Calculations on CsLiCu2Br4 (I222) (+1% uniaxial strain along [100], other dimensions held) with DD-RSH-CAM (remark: doubtful: the differences between the cells may be largely numerical noise or rounding) yield a theoretical minimum direct band gap of 6.510 eV. Calculations on tetragonal Pd-Pt-In compound Pd4Pt4In (I4/mmm) with AM05 (remark: doubtful: it includes the strain energy of another functional's geometry) yield a formation energy referenced to the I4/mmm phases of Pt8In and Pd8In of -30.50 meV/atom. Calculations on orthorhombic lanthanum zinc oxide (La4Zn3O9) (Pnma) with r²SCAN yield a hull distance of 55 meV/atom, a cohesive energy (E_coh) of 5.72 eV per atom and a calculated density of 6.68 g/cm³. Calculations on tetragonal lanthanum palladium gallium germanide (LaPd2GaGe) (P4/nmm) with r²SCAN yield an electron occupation of the 4p subshell per germanium atom of 2.8 and a band center ε_4p − E_F of occupied Ge states of -3.02 eV. Calculations on tetragonal Mn-Co-Pd compound Mn2CoPd (P4/mmm) with r2SCAN with spin–orbit coupling yield a m_L(Co) with spins along the c direction of 0.038 μ_B. With r2SCAN+rVV10, we obtain for the (0001) surface plane of CdI2-type silicon disulfide (P-3m1) a surface energy γ of 0.15 J m⁻². Calculations on monoclinic copper germanium selenide (Cu2GeSe3) (Cc) with r2SCAN with spin–orbit coupling (remark: The undoped crystal's own electrons and holes change the coefficient by 10 μV/K or more up to 10¹⁹ per cm³ at 300 K, up to 10²⁰ at 600 K and up to 10²⁰ at 900 K, and the second set's often at heavier doping and lower temperature too. Those values, of which some even have their sign reversed, hang on the gap, and on giving electrons and holes the same relaxation time. r2SCAN usually makes a gap too narrow. HSE06 gives these bands a gap of 0.42 eV) yield an intrinsic Seebeck coefficient at 300 K of -46 μV/K, an intrinsic Seebeck coefficient at 600 K of -40 μV/K and an intrinsic Seebeck coefficient at 900 K of -25 μV/K. With r²SCAN, we obtain for tetragonal Hf-Nb-Fe compound Hf5NbFe4 (P4/mmm) a formation energy of -0.08 eV per atom.